Mg4SnSb [P4/mmm] by PET-OMat-S (machine-learned potential) => G_VRH 2.56 GPa, Young's modulus E in the Hill approximation 7.51 GPa, C11 41.24 GPa, C12 37.70 GPa, C13 34.34 GPa, C33 41.26 GPa